Simulation summary

At the r2SCAN meta-GGA level, Hf2CuGe4 (space group Cmcm) shows an elastic stiffness C11 of 224 GPa, an elastic stiffness C12 of 83.2 GPa, an elastic stiffness C13 of 85.8 GPa, an elastic stiffness C22 of 181 GPa, an elastic stiffness C23 of 86.2 GPa and an elastic stiffness C33 of 233 GPa.